Simulation summary

[r2SCAN+rVV10] Ca2Rh3Bi5 in Cmc21: magnetic moment = 0.00 μB per formula unit
[r2SCAN] LiCu₂PS₄ in Pmn2₁: magnetic moment = 0.00 μB per formula unit